Crystal, Space group, Case, Functional, Remark, Result, experiment
guanajuatite (Bi₂Se₃), -, "bromine-on-selenium substitution, 4c site at fractional coordinates (0.22, 0.25, 0.3), growth optimized for forming this defect", r²SCAN+rVV10 with HSE06 band edges, further charges may be stable, defect formation energy of the +1 charge state for E_F at the valence band edge -0.94 eV, -
PdF₄, #43, -, PBEsol+DMFT, -, long-time d-shell moment in the paramagnet (maximum over sites) 0.000 μB; highest instantaneous on-site magnetic moment of the d electrons 1.037 μB, -
Pd2Al3, I4/mmm, -, r2SCAN meta-GGA, -, reflectance trough wavelength 730 nm; dip reflectivity R_dip 47 %, -
Cu₂CdSiS₄, #31, -, HSE06 hybrid DFT, -, ρ 4.22 g/cm³; ΔE vs. competing phases -31 meV/atom, "density 4.27 g/cm³ (orthorhombic, X-ray density)"